Simulation summary

Ti2WRu3 [P4/mmm] by PBEsol => unit cell volume 85.46 Å³, number of formula units Z 1
Cd3ZnS4 [R3m] by PBEsol => unit cell volume (hexagonal axes, 24 atoms) 558.7 Å³
Li3TlHg2Te4 [P-3m1] by r2SCAN => unit cell volume 286.5 Å³, number of atoms in the cell 10
Cd2ZnTe3 [Cmc21] by SevenNet-0 (machine-learned potential) => unit cell volume 815.9 Å³, number of formula units Z 4
Hf4MgN2Se [P-6m2] by r2SCAN => unit cell volume 129.6 Å³, number of formula units Z 1
nitratine (NaNO3) [R-3c] by PBEsol => unit cell volume (hexagonal axes, 30 atoms) 372.2 Å³
La4N2S3 [C2/c] by r2SCAN => unit cell volume 855.7 Å³, number of atoms in the cell 36, volume per atom 23.77 Å³
Cd4HgS4Se [R3m] by WC => unit cell volume (hexagonal axes) 757.1 Å³, number of atoms in the cell 30
TiNbTa4 [F-43m] by PBEsol => unit cell volume 440.7 Å³, number of formula units Z 4
ScSi2 [P6/mmm] by r2SCAN => unit cell volume 50.40 Å³, number of formula units Z 1
Cs2WI6 [Fm-3m] by PET-OMat-S (machine-learned potential) => unit cell volume (36 atoms) 1664 Å³
MgHgTe2 [R3m] by PBEsol => unit cell volume (hexagonal axes, 12 atoms) 408.5 Å³
V9Co2As4 [P4/mbm] by PBE => unit cell volume 411.9 Å³, number of atoms in the cell 30
LiScAu6 [Fm-3m] by r2SCAN => unit cell volume 554.9 Å³, number of atoms in the cell 32
Sr3LaMo3O12 [P-1] by r²SCAN+U => unit cell volume (38 atoms) 494.4 Å³
Mg2PI [R-3m] by BLYP+D3(BJ) => unit cell volume (hexagonal axes, Z = 3) 274.4 Å³
Sn3GeC2 [Imm2] by PBE => unit cell volume 258.9 Å³, number of formula units Z 2
Bi3InSe6 [P21/m] by r²SCAN+rVV10 => unit cell volume (Z = 2) 584.2 Å³
GdY3RuI5 [P42/nnm] by r2SCAN => unit cell volume 2807 Å³, number of atoms in the cell 80
LaZr2W3Os3 [P-3m1] by r2SCAN => unit cell volume 332.3 Å³, number of atoms in the cell 18
Mo3S2Se3Te [Cm] by rVV10 => unit cell volume (18 atoms) 381.8 Å³
BeHfSi [P63/mmc] by LDA => unit cell volume 81.15 Å³, number of formula units Z 2
CaLaWO4F3 [Cc] by PBEsol => unit cell volume (40 atoms) 538.8 Å³
SnGe2Si5 [I-42m] by PET-OMAD-S (machine-learned potential) => unit cell volume (16 atoms) 354.5 Å³